Calculated properties

With r²SCAN, we obtain for monoclinic Pt2Fe5Pd3 (P2/m) (remark: another spin order may be lower) a total magnetic moment per formula unit of 17.60 μB.
Calculations on Ag3NiF6 (P21/c) with r²SCAN+U yield a net moment of 1.0 μB/formula unit.
With PBEsol, we obtain for Sc2CrN3 (C2/m) a total magnetic moment of 0.01 μB per formula unit.
Calculations on trigonal CsYMnCl6 (P312) with PBEsol+SOC yield a magnetic moment of 5.00 μB/formula unit.
Calculations on monoclinic chromium tetrafluoride (CrF4) (P21/c) with optB86b-vdW (remark: other calculations of this phase find no net moment) yield a total magnetic moment of 2.0 μB per formula unit.
Calculations on monoclinic Ga15CrSi16O48 (Cm) with PBE0 (remark: the magnetic order is undecided) yield a magnetic moment of 3.00 μB/formula unit.
With r²SCAN, we obtain for triclinic LiV8GaO16 (P-1) a magnetic moment of 0.00 μB/formula unit.
Calculations on orthorhombic Fe3Sn2Pb (Amm2) with r²SCAN (remark: another spin order may be lower) yield a net magnetic moment of 7.48 μB per formula unit.
With HSE06, we obtain for SrSeO3 (P21/m) a net moment m per formula unit of 0.00 μB.
Calculations on cubic MnNiPtCu (F-43m) with r²SCAN yield a magnetic moment of 4.7 μB/formula unit.
With PBEsol, we obtain for tetragonal ZrCo2As2 (P4/nmm) (remark: another spin order may be lower) a total magnetic moment per formula unit of 0.58 μB.
With r²SCAN, we obtain for cubic Sr2MgPtO6 (Fm-3m) a total magnetic moment of 0.00 μB per formula unit.
Calculations on LiBF4 (I-4) with PBE0 yield a total spin moment of 0.00 μB/formula unit.
Calculations on monoclinic SrCaCuO3 (C2/m) with r²SCAN+U yield a total magnetic moment of 0.00 μB per formula unit.
With PBE, we obtain for orthorhombic Y8Fe5B12 (Imm2) (remark: another spin order may be lower) a net moment m per formula unit of 3.95 μB.
Calculations on trigonal SrMg2As2 (P-3m1) with r²SCAN yield a total magnetic moment of 0.00 μB/formula unit.
With PBEsol, we obtain for Na2Fe2OS2 (I4/mmm) (remark: other calculations of this phase find no net moment) a net magnetic moment of 6.68 μB per formula unit.
With rev-vdW-DF2, we obtain for tetragonal Mn3PtC (P-4m2) a net magnetic moment of 0.00 μB/formula unit.
Calculations on Mg3CdO4 (P-43m) with r²SCAN+rVV10 yield a magnetic moment of 0.00 μB per formula unit.
Calculations on trigonal Ti2TaGa2C2 (P-3m1) with r²SCAN yield a net magnetic moment of 0.00 μB per formula unit.
Calculations on tetragonal BaNi6As2 (P4/mmm) with r²SCAN yield a total magnetic moment per formula unit of 2.0 μB.
Calculations on tetragonal Co2AlGe2 (P-4c2) with r²SCAN+rVV10 yield a total magnetic moment of 1.0 μB/formula unit.
With OFR2, we obtain for monoclinic Rh4Co (C2/m) (remark: another spin order may be lower) a magnetic moment of 1.94 μB per formula unit.
With r²SCAN+rVV10, we obtain for Cd2Se3S (Cm) a total spin moment of 0.00 μB/formula unit.